r2SCAN+U gives SrNi$_{2}$Fe(PO$_{4}$)$_{3}$ (space group Imma, No. 74) an rms displacement of Fe along the a axis at 298 K of 0.056 Å, a square root of the b-axis mean-square displacement of Fe at 298 K of 0.069 Å, a √⟨u_c²⟩ of Fe at 298 K of 0.066 Å, an rms displacement of P along the a axis at 298 K of 0.064 Å, a square root of the b-axis mean-square displacement of P at 298 K of 0.061 Å and a √⟨u_c²⟩ of P at 298 K of 0.061 Å.
r2SCAN+rVV10 gives SrCaZnSbAs (space group Cmc2$_{1}$, No. 36) an rms displacement of Sr along the a axis at 298 K of 0.106 Å, a square root of the b-axis mean-square displacement of Sr at 298 K of 0.097 Å, a √⟨u_c²⟩ of Sr at 298 K of 0.119 Å, an rms displacement of Ca along the a axis at 298 K of 0.098 Å, a square root of the b-axis mean-square displacement of Ca at 298 K of 0.102 Å and a √⟨u_c²⟩ of Ca at 298 K of 0.088 Å.
DFT-r2SCAN gives MgGa$_{2}$SnN$_{4}$ (space group I$\bar{4}$2m, No. 121) a √⟨u_c²⟩ of Mg at 298 K of 0.072 Å, an rms thermal displacement of Mg atoms normal to the c axis at 298 K of 0.069 Å, a √⟨u_c²⟩ of Ga at 298 K of 0.063 Å, an rms thermal displacement of Ga atoms normal to the c axis at 298 K of 0.063 Å, a √⟨u_c²⟩ of Sn at 298 K of 0.059 Å and an rms thermal displacement of Sn atoms normal to the c axis at 298 K of 0.061 Å.
r2SCAN+U predicts that CdCo(AsO4)(OH) (space group Pnma) has an rms displacement of O along the a axis at 298 K of 0.107 Å, a square root of the b-axis mean-square displacement of O at 298 K of 0.113 Å and a √⟨u_c²⟩ of O at 298 K of 0.100 Å.
DFT-r2SCAN predicts that MgZr(PO$_{4}$)$_{2}$·4H$_{2}$O (space group P$\bar{1}$, No. 2) has an rms displacement of Mg along the a axis at 298 K of 0.098 Å, a square root of the b-axis mean-square displacement of Mg at 298 K of 0.102 Å, a √⟨u_c²⟩ of Mg at 298 K of 0.088 Å, an rms displacement of Zr along the a axis at 298 K of 0.071 Å, a square root of the b-axis mean-square displacement of Zr at 298 K of 0.076 Å and a √⟨u_c²⟩ of Zr at 298 K of 0.076 Å.
DFT-r2SCAN gives NbS (space group P-6m2) a √⟨u_c²⟩ of Nb at 298 K of 0.055 Å, an rms thermal displacement of Nb atoms normal to the c axis at 298 K of 0.061 Å, a √⟨u_c²⟩ of S at 298 K of 0.062 Å and an rms thermal displacement of S atoms normal to the c axis at 298 K of 0.062 Å.
DFT-r2SCAN predicts that AgAuF4 (space group Fddd) has an rms displacement of Ag along the a axis at 298 K of 0.107 Å, a square root of the b-axis mean-square displacement of Ag at 298 K of 0.176 Å, a √⟨u_c²⟩ of Ag at 298 K of 0.166 Å, an rms displacement of Au along the a axis at 298 K of 0.098 Å, a square root of the b-axis mean-square displacement of Au at 298 K of 0.119 Å and a √⟨u_c²⟩ of Au at 298 K of 0.120 Å.
DFT-r2SCAN predicts that Dy$_{2}$OS$_{2}$ (space group P2$_{1}$/c, No. 14) has an rms displacement of Dy along the a axis at 298 K of 0.076 Å, a square root of the b-axis mean-square displacement of Dy at 298 K of 0.074 Å, a √⟨u_c²⟩ of Dy at 298 K of 0.075 Å, an rms displacement of O along the a axis at 298 K of 0.077 Å, a square root of the b-axis mean-square displacement of O at 298 K of 0.077 Å and a √⟨u_c²⟩ of O at 298 K of 0.078 Å.